Simulation summary

Compound  Symmetry  Method  Bulk modulus [GPa]
Ca-Rh-Ga compound Ca₃Rh₇Ga₂  R3̄m  DFT-r2SCAN  140
strontium magnesium germanide (SrMgGe)  P4/nmm  DFT-r2SCAN  44
Fe-Co-Ga compound Fe₄CoGa₂  R3̄m  DFT-r2SCAN  149
V-Al compound VAl₁₃  C2/m  DFT-r2SCAN  95